| crystal | space group | functional | remark | result |
|---|---|---|---|---|
| GaIn3Fe2O9 | Cmcm | r2SCAN+U | - | heat of formation -1.9 eV per atom |
| Al4ScCuO8 | R3m | r2SCAN+D3(BJ) | - | min. optical phonon freq. at Γ (imag. as negative) 89.06 1/cm; one-third of the trace of the high-frequency dielectric tensor 3.774; polarization-averaged long-wavelength refractive index 1.943 |
| AlZnPt6 | P4/mmm | r2SCAN meta-GGA | metallic, and in good metals electrons carry most of the heat | bulk/shear modulus ratio 2.74; longitudinal wave speed c_L 4.49 km/s; S-wave velocity V_S 2.23 km/s; Debye velocity 2.50 km/s; Debye temperature θ_D 304 K; theoretical minimum κ_L 0.83 W m⁻¹ K⁻¹ |
| CoRuO2(BO3) | P21/c | r2SCAN+U | - | volume 10 Å³/atom |
| rubidium azide (RbN3) | R-3m | rSCAN | doubtful | hole effective mass m_h* harmonically averaged over directions 2.241 m₀ |
| ZrScAs2 | I41/amd | r2SCAN meta-GGA | - | lightness in the CIE L*a*b* color space 67; CIELAB a* -1; b* -4; CIELAB chroma C* 4 |
| OsTl3K2O6 | C2/m | r2SCAN meta-GGA | - | Os magnetic moment 0.46 Bohr magnetons |
| FeAgF4 | Cmcm | r2SCAN+U | - | C11 198 GPa; C12 42.1 GPa; C13 40.2 GPa; C22 64.8 GPa; C23 39.8 GPa; C33 166 GPa |
| ReAlGe | I4mm | r2SCAN meta-GGA | - | volume 14 Å³/atom |
| Ga5Co4Mn | P4/mmm | r2SCAN meta-GGA | - | pressure coefficient dω/dp of the highest optical phonon 2.7 cm-1/GPa; Grueneisen coefficient of the highest-lying vibrational mode 1.61; lowest mode gamma of vibrations at 50 cm-1 or higher 1.6; bulk modulus 153 GPa |
| C8H16N2O8S2 | P-1 | r2SCAN+rVV10 | - | F_vib(50 K) 204 meV atom⁻¹; F_vib(100 K) 203 meV atom⁻¹; F_vib(200 K) 197 meV atom⁻¹; F_vib(298 K) 187 meV atom⁻¹; F_vib(600 K) 137 meV atom⁻¹; F_vib(1000 K) 33 meV atom⁻¹ |
| C26H16N6 | P-1 | r2SCAN+rVV10 | - | mean C Bader volume 10.2 Å^3; mean H Bader volume 6.3 Å^3; mean N Bader volume 22.7 Å^3 |